## GaZn5Ca6 (space group Cmmm, no. 65)
GGA-PBEsol results
ΔEf: -0.3 eV/atom

## C7H11NO5 (space group P-1, no. 2)
r²SCAN+rVV10 results
ΔEf: -0.5 eV/atom

## MgCu2 (space group Fd-3m)
r2SCAN meta-GGA results
ΔEf: -0.1 eV/atom
measured: formation enthalpy = -0.121 eV/atom (C15)

## GaFe5Ti4 (space group P4/mmm, no. 123)
r2SCAN meta-GGA results
ΔEf: -0.2 eV/atom